As4CaMgSi2 in I-4 by a fit to the RPA's screening (on r2SCAN's bands) -> inverse range of the screening 1.18 Å⁻¹
PoRa in Fm-3m by a fit to the RPA's screening (on r2SCAN's bands) -> inverse range of the screening 1.10 Å⁻¹
calcite-type zinc carbonate by a fit to the RPA's screening (on r2SCAN's bands) -> inverse range of the screening 1.52 Å⁻¹
Ba13Hg2Te13 in I4/mmm by a fit to the RPA's screening (on r2SCAN's bands) -> inverse range of the screening 1.13 Å⁻¹
CuInMgTe3 in Cm by a fit to the RPA's screening (on r2SCAN's bands) -> inverse range of the screening 1.13 Å⁻¹
GaLaOSe2 in Pca2_1 by a fit to the RPA's screening (on r2SCAN's bands) -> inverse range of the screening 1.27 Å⁻¹